DFT results

MgGaAlS3Se in Cm
functional: r²SCAN0
remark: doubtful: it includes the strain energy of another functional's geometry
energy relative to the P1 order: 18.67 meV/atom